Crystal, Space group, Theory, Result
B2 YRh, -, r²SCAN, cell volume V (2 atoms) 39.86 Å³
Ti5Te4, I4/m, r²SCAN+rVV10, cell volume V (18 atoms) 403.7 Å³
T′-La2CuO4, -, r²SCAN+rVV10, cell volume V 198.9 Å³; number of atoms in the cell 14
Bi2AsSeS, C2/m, TM, cell volume V 523.3 Å³; number of formula units Z 4